Computed values

| Formula | Space group | Case | Functional | Remark | Result | measured |
|---|---|---|---|---|---|---|
| K3Sc2MoO6 | C2/m | - | r²SCAN+U | - | E_f -2.71 eV per atom | - |
| Sn2CdGd | P4/mmm, no. 123 | - | r²SCAN | - | ωp 5.61 eV; square root of the mean-square Fermi velocity 8.81 ×10⁵ m/s; ρ0 × λ 14.6 ×10⁻¹⁶ Ω m²; lowest free-carrier plasma energy 5.10 eV; maximum plasma energy ħω_p 5.85 eV; resistivity × MFP along the best axis 13.8 ×10⁻¹⁶ Ω m² | - |
| CuBiRbCl6 | C2, no. 5 | - | r²SCAN+rVV10 | - | electron density-of-states effective mass 3.9 mₑ; electron effective density of states (Nc) at room temperature 1.9e+20 cm^-3; energy separation to the next conduction band of the same spin 2.98 eV; E_CBM(opposite spin) − E_CBM 3.01 eV; mh* 9.6 mₑ; DOS effective mass m*_DOS (holes) 7.0 mₑ | - |
| ZnCu2SiTe4 | I-4, no. 82 | - | HSE06 | - | calculated minimum direct energy gap 1.48 eV | ZnCu2SiTe4 (tetragonal, I-42m): band gap = 1.47 eV |
| ordered AlAs0.4Sb0.6 | R3m, no. 160 | - | SG4 | - | calculated bandgap 0.52 eV | - |
| potassium metagallate | P63/mmc, no. 194 | - | SevenNet-l3i5 (machine-learned potential) | - | wavenumber of the lowest-lying optical phonon at the Brillouin zone centre (negative if imaginary) 59.58 cm^-1 | - |
| Ta2GaC (0001) [P63/mmc] grown on ThTe (111) [Pm-3m] | - | - | r²SCAN+rVV10 | - | shortest distance across the interface 2.90 Å; work function of Ta2GaC minus that of ThTe 1.62 eV | - |
| Ti2Cr3Si | R-3m | - | r²SCAN | - | DOS at EF 0.94 per eV per atom | - |
| h-boron nitride | - | vacant boron site adjacent to aluminum on the boron site | PBE0 | Al_B–v_B(-2) has rearranged away from the named sites; v_B can rearrange into a lower defect | binding energy of the complex ((Al_B-Va_B)^{-2} formed from Al_B^{0} + Va_B^{-2}, isolated defects minus complex) 2.19 eV | - |
| Sr2LaYAg2Se6 | Cm | - | HISS+SOC | - | calculated smallest direct gap 1.847 eV | - |
| Nb2ScB6 | P6/mmm, no. 191 | - | PBEsol | - | density of states within about 0.2 eV of the Fermi energy 0.213 states/eV per atom; G_VRH 238.1 GPa; VRH Young's modulus 552.5 GPa; C11 611.6 GPa; C12 83.15 GPa; C13 152.4 GPa | - |
| Sc2Sn3 | Fdd2 | - | r²SCAN | metallic, and in good metals electrons carry most of the heat | B/G ratio 3.40; longitudinal wave velocity 3.92 km/s; S-wave velocity VS 1.80 km/s; average sound velocity 2.03 km/s; Debye temperature 212 K; κ_min 0.51 W m-1 K-1 | - |